Computed values

## TiS5 in Cmcm
r2SCAN+D4 results
cell volume (24 atoms): 490.6 Å³

## Mn₄Fe₂SiGe₅ in No. 71
r²SCAN results
volume of the unit cell (24 atoms): 352.3 Å³
volume per atom: 14.68 Å³

## AuZn12Ga6 in R-3
r²SCAN results
volume of the unit cell (hexagonal axes, Z = 3): 969.6 Å³
volume per atom: 17.01 Å³

## SnPtSe₄ in No. 74
SCAN results
unit cell volume (24 atoms): 606.4 Å³
volume per atom: 25.27 Å³

## InAlPAs in No. 156
PET-OMAD-S (machine-learned potential) results
conventional cell volume: 289.1 Å³
number of formula units Z: 3

## Co3Pd2Fe3 in P3m1
MACE-MPA-0 (machine-learned potential) results
unit cell volume: 101.9 Å³
number of formula units Z: 1

## Ni₅Al₃ in No. 65
r²SCAN results
unit cell volume: 181.4 Å³
number of atoms in the cell: 16
volume per atom: 11.34 Å³

## SiCO₄ in No. 9
PBEsol results
cell volume V: 250.9 Å³
number of atoms in the cell: 24

## Cu3VTe2Se2 in Cmm2
r²SCAN results
unit cell volume: 379.5 Å³
number of formula units Z: 2
volume per atom: 23.72 Å³

## α-SnO in P4/nmm
PBE+D3(BJ) results
cell volume V (Z = 2): 69.90 Å³
volume per atom: 17.48 Å³

## LuPd₄ in No. 87
HSE06 results
cell volume (Z = 2): 166.1 Å³
volume per atom: 16.61 Å³

## YIr in No. 194
r²SCAN results
volume of the conventional unit cell (4 atoms): 91.48 Å³